First-principles data

At the DFT-r2SCAN level, Cu₃Ni₄Si in I4/mmm shows a unit cell volume of 172.6 Å³ and a number of formula units Z of 2.

At the DFT-PBEsol level, GeO₈Sn₂Zr in I-4 shows a volume of the conventional unit cell of 260.5 Å³ and a number of formula units Z of 2.

At the revTPSS level, AsHHgSr in P3m1 shows a unit cell volume (Z = 1) of 84.53 Å³ and a volume per atom of 21.13 Å³.

At the PET-OMat-S (machine-learned potential) level, AgFe₂GaTe₄ in Fmm2 (remark: not the ground state) shows a unit cell volume (32 atoms) of 961.0 Å³ and a volume per atom of 30.03 Å³.

According to DFT-r2SCAN, BiYZr in I4/mmm has a volume of the unit cell (Z = 4) of 318.8 Å³ and a volume per atom of 26.57 Å³.

At the DFT-r2SCAN level, GeIrNiTi in I-4m2 shows a unit cell volume of 108.1 Å³ and a number of formula units Z of 2.

According to HSE06+D3, AsITe in C2/m has a volume of the unit cell of 383.8 Å³ and a number of atoms in the cell of 12.

At the GFN1-xTB (tight binding) level, zinc blende GeSn shows a unit-cell volume of 226.2 Å³, a number of formula units Z of 4 and a volume per atom of 28.27 Å³.

At the PET-MAD-S 1.6 (machine-learned potential) level, K2NiF4-type Rb2ZnF4 in I4/mmm shows a cell volume (14 atoms) of 232.8 Å³ and a volume per atom of 16.63 Å³.

At the DFT-PBE level, HfTi₂Y in Pmm2 shows a unit-cell volume of 88.66 Å³, a number of atoms in the cell of 4 and a volume per atom of 22.16 Å³.

At the DFT-PBEsol level, C₅Nb₂Si₃ in R3m shows a unit cell volume (hexagonal axes) of 352.3 Å³, a number of atoms in the cell of 30 and a volume per atom of 11.74 Å³.

At the DFT-r2SCAN level, SrCuSn3 in I4mm shows a cell volume V (Z = 2) of 258.9 Å³ and a volume per atom of 25.89 Å³.

According to BLYP, cubic SiV₃ has a unit-cell volume (Z = 2) of 107.9 Å³.

According to r2SCAN+rVV10, In₂O₆SnZn in Ibca has a cell volume of 980.8 Å³ and a number of atoms in the cell of 80.

At the DFT-HSE06 level, Na3Li3Lu4O9 in P2/m shows a unit cell volume (76 atoms) of 932.5 Å³.

According to PET-OMat-S (machine-learned potential), B7NP6 in I-4m2 has a unit cell volume of 304.6 Å³ and a number of formula units Z of 2.

At the PET-OMAD-S (machine-learned potential) level, MoTaW₁₄ in I-42m shows a conventional cell volume (32 atoms) of 513.1 Å³.

According to DFT-PBEsol, Co₃Ru₃TaTi in Pm has a conventional cell volume (Z = 1) of 102.2 Å³.

At the DFT-PBEsol level, GePtW in Pnma shows a unit cell volume (12 atoms) of 180.2 Å³.

According to DFT-r2SCAN, MnSbTe in P2₁3 has a volume of the unit cell of 316.6 Å³ and a number of atoms in the cell of 12.

At the PET-OMat-S (machine-learned potential) level, β-O₇Si₂Y₂ shows a unit cell volume (22 atoms) of 293.1 Å³ and a volume per atom of 13.32 Å³.

According to DFT-HSE06, Al₃AsGaN₂Sb in Pmm2 has a unit-cell volume (Z = 1) of 145.2 Å³.

At the DFT-PBE level, TmV6GaGe5 in P-6m2 shows a unit-cell volume of 202.7 Å³ and a number of atoms in the cell of 13.

According to PET-OMat-S (machine-learned potential), Au₂BeSiTe₄ in I-4 has a unit cell volume (16 atoms) of 449.1 Å³.